Calculated properties

When Y4Ru2NiGa in R-3m is calculated with SevenNet-0 (machine-learned potential), the conventional cell volume (hexagonal axes, 24 atoms) is 490.0 Å³ and the volume per atom is 20.42 Å³.